Simulation summary

Calculations on CaPdBi$_2$ (space group Cmcm, no. 63) with r2SCAN+rVV10 yield a cell volume of 411.0 Å³ and a number of atoms in the cell of 16.
Calculations on NiAs-type aluminium arsenide with DFT (PBEsol) yield a cell volume of 72.34 Å³, a number of atoms in the cell of 4 and a volume per atom of 18.08 Å³.
Calculations on BeNa$_2$SiSe$_4$ (space group I-4, no. 82) with DFT (PBEsol) yield a unit cell volume of 368.5 Å³ and a number of formula units Z of 2.
Calculations on Rb$_3$P$_6$N$_{11}$ (space group P4$_1$32, no. 213) with DFT (PBEsol) yield a volume of the conventional unit cell of 1167 Å³ and a number of atoms in the cell of 80.
Calculations on ferroelectric lithium metatantalate with MACE-MPA-0+D3(BJ) (machine-learned potential) yield a volume of the unit cell (hexagonal axes, Z = 6) of 317.2 Å³ and a volume per atom of 10.57 Å³.
Calculations on VCr$_2$N$_3$ (space group R32, no. 155) with SevenNet-l3i5 (machine-learned potential) yield a unit cell volume (hexagonal axes) of 148.8 Å³ and a number of atoms in the cell of 18.
With HSE06 hybrid DFT, we obtain for Sn$_2$Ge$_2$SSe$_3$ (space group R3m, no. 160) a conventional cell volume (hexagonal axes) of 599.9 Å³, a number of formula units Z of 3 and a volume per atom of 25.00 Å³.
Calculations on Na$_{15}$Ba$_{12}$WAs$_{16}$ (space group P1, no. 1) with r2SCAN+rVV10 yield a cell volume of 1251 Å³, a number of atoms in the cell of 44 and a volume per atom of 28.44 Å³.